Calculated properties

1. YZn<sub>2</sub>AlGa in #129: DFT-PBEsol D(E) averaged from about 0.4 eV below to about 0.4 eV above E<sub>F</sub> 0.254 states/eV per atom, relative energy vs. Pma2 ordering -31.02 meV/atom
2. Ti<sub>6</sub>InBi in #200: DFT-r2SCAN local magnetic moment on Ti 0.81 Bohr magnetons, local magnetic moment on In -0.03 Bohr magnetons, local magnetic moment on Bi -0.04 Bohr magnetons
3. ordered YTe<sub>0.5</sub>S<sub>0.5</sub> in #194: PET-MAD-S 1.6 (machine-learned potential) frequency of the lowest Γ-point optical mode (negative values denote imaginary frequencies) 74.13 1/cm
4. LiZnPO<sub>4</sub> in #33: DFT-r2SCAN (remark: signs depend on the cell's orientation) linear EO (Pockels) coefficient r<sub>23</sub> -1.00 pm/V, linear EO (Pockels) coefficient r<sub>51</sub> 0.89 pm/V, linear EO (Pockels) coefficient r<sub>42</sub> -0.83 pm/V, linear EO (Pockels) coefficient r<sub>13</sub> 0.81 pm/V, linear EO (Pockels) coefficient r<sub>33</sub> -0.01 pm/V
5. CuInO<sub>3</sub>(11-20) slab in #160, d<sub>slab</sub> = 5.1 Å: r2SCAN+D4 surface ionization energy 5.89 eV
6. Co2CrGe in P63/mmc: DFT-r2SCAN formation energy 0.10 eV per atom
7. Hf2CuGe4 in Cmcm: DFT-r2SCAN calculated energy band gap 0.00 eV
8. Fddd TiGe2(001) on P3221 SiO2(01-11): r2SCAN+rVV10 shortest interatomic distance across the interface 1.85 Å, interfacial dipole -0.56 eV
9. glassy Al-Si-O-N (cation ratio Al:Si = 58:42, N/(N+O) = 0.5): r2SCAN+rVV10 (remark: a learned potential made the glass) phonon heat capacity C<sub>v</sub>(100 K) in the harmonic approximation 0.198 J/(g K), phonon heat capacity C<sub>v</sub>(150 K) in the harmonic approximation 0.362 J/(g K), phonon heat capacity C<sub>v</sub>(200 K) in the harmonic approximation 0.511 J/(g K), phonon heat capacity C<sub>v</sub>(250 K) in the harmonic approximation 0.638 J/(g K), phonon heat capacity C<sub>v</sub>(300 K) in the harmonic approximation 0.742 J/(g K), phonon heat capacity C<sub>v</sub>(400 K) in the harmonic approximation 0.892 J/(g K)
10. ZnIrF<sub>6</sub> in #163: DFT-r2SCAN elastic tensor component C<sub>11</sub> 64.8 GPa, elastic tensor component C<sub>12</sub> 30.2 GPa, elastic tensor component C<sub>13</sub> 41.9 GPa, elastic tensor component C<sub>33</sub> 103 GPa, elastic tensor component C<sub>44</sub> 15.9 GPa, elastic tensor component C<sub>15</sub> 9.4 GPa
11. Nb6MnSn in Pm-3: DFT-r2SCAN spontaneous magnetization 0.089 T, spin polarization of the density of states at the Fermi level 56 %
12. K3RbBeAs2 in R3m: DFT-r2SCAN mean atomic volume 35.4 A^3/atom
13. Ca2YFe3Sn2O12 in P1: r2SCAN+U magnetization M 0.00 μB per atom; vs experiment: Ca2YFe3Sn2O12 (garnet, Ia-3d): saturation moment per atom 0.0125 μB (saturation moment per formula unit at 0 K)
14. chalcopyrite ZnSiN<sub>2</sub>, +1% equibiaxial strain in (110): PET-OMat-S (machine-learned potential) mean atomic volume 10.7 A^3/atom
15. Y<sub>8</sub>Ag<sub>2</sub>Ga in #12: DFT-r2SCAN magnetization M 0.08 μB per atom
16. Tb<sub>2</sub>Co<sub>2</sub>Al in #71: DFT-r2SCAN mean-field ordering temperature excluding 4f moments 556 K, magnon energy bandwidth 710 meV